Within DFT-PBEsol, MgNi$_2$ [No. 62] (using the MgPd$_2$ cell parameters) is found to have a DOS near E$_F$ (about ±0.4 eV) of 1.568 states/eV per atom, a spin polarization near the Fermi level of -7.66 % and a largest single-site spin moment (m$_{max}$) of 0.074 μ_B.
the (001) CsAuTe surface [No. 51] (film 14.5 angstroms in thickness) was studied in DFT-HSE06, where its theoretical minimum direct energy gap equals 1.870 eV.
Within DFT-r2SCAN, Sc$_2$Te [No. 71] is found to have an ω$_p$ of 2.12 eV, a root-mean-square Fermi velocity of 2.74 ×10⁵ m/s, a ρ·λ of 32.0 ×10⁻¹⁶ Ω m², a lowest Drude plasma frequency of 1.64 eV, a plasma frequency along the direction where it is highest of 2.66 eV and a resistivity–mean free path product along the best axis of 20.1 ×10⁻¹⁶ Ω m².
Within DFT-r2SCAN, TiGeF$_6$ [No. 9] is found to have an ε$_{elec}$ from r2SCAN of 2.59.
Within r²SCAN+rVV10, Sn$_4$SbSe$_3$ [No. 139] is found to have a principal EFG component V$_{zz}$ at the Sb site of -13.2 ×10²¹ V/m², an antimony electric field gradient (EFG) asymmetry parameter of 0.00, a Sb quadrupolar coupling constant C$_Q$ (absolute value) of 174 MHz and a highest Sb NQR frequency of 52.1 MHz.
Measurements on ZnGeN2 (Pna21) find a band gap of 3.3 eV (orthorhombic, direct). orthorhombic ZnGeN2 [Pna21] was studied in HSE06 with spin-orbit coupling, where its conduction-band-edge spin splitting calculated with HSE06 equals 0.000 meV, its HSE06+SOC band gap equals 3.27 eV, its VB-edge spin splitting Δ$_v$ from HSE06 equals 0.000 meV, its HSE06 k-linear spin-splitting coefficient at the VBM equals 0.02 eV Å, its linear spin-splitting coefficient at the conduction band minimum (HSE06) equals 0.01 eV Å and its offset of the smallest direct gap above the band gap from the HSE06 hybrid functional with spin-orbit interaction equals 0.00 eV.
the CaHf$_{0.75}$Sn$_{0.25}$O$_3$/LaScO$_3$ interface, strained to CaHf$_{0.75}$Sn$_{0.25}$O$_3$ (001) was studied in a dielectric-dependent hybrid + SOC (remark: this method failed a lab check: barrier for electrons), where its conduction band lineup (LaScO$_3$ measured from CaHf$_{0.75}$Sn$_{0.25}$O$_3$) equals 0.179 eV.
Hf$_5$Mn$_4$Cu [No. 123] was studied in DFT-r2SCAN, where its N(E$_F$) including spin-orbit coupling equals 0.85 per eV per atom and its spin-orbit-corrected cohesive energy E$_{coh}$ equals 4.74 eV atom⁻¹.
Hole carriers in K$_2$ZnF$_4$ [No. 139] was studied in r²SCAN + SOC, where its maximum S²σ/τ at 300 K equals 8.3 ×10¹⁰ W/(m K² s), its maximum S²σ/τ at 600 K equals 25 ×10¹⁰ W/(m K² s) and its maximum S²σ/τ at 900 K equals 44 ×10¹⁰ W/(m K² s).
Ba$_4$Ca$_3$ScSb$_4$ [No. 121] was studied in vdW-DF3-opt1, where its E$_{mix}$ (ref. BaCaSb and BaScSb, both P4/nmm) equals 25.04 meV/atom.
Within DFT-r2SCAN, NpBe$_{13}$ [No. 226] is found to have a N(E$_F$) including spin-orbit coupling of 0.18 per eV per atom.
Within derived from AMSET without the carriers' screening of phonons (r²SCAN's bands fitted to HSE06's, with spin-orbit coupling), and from the phonons' Boltzmann equation (r²SCAN+rVV10), 2H beta-GaSe is found to have a dimensionless figure of merit at 600 K, optimised over electron concentration, with the phonon thermal conductivity scaled from 300 K of 0.192.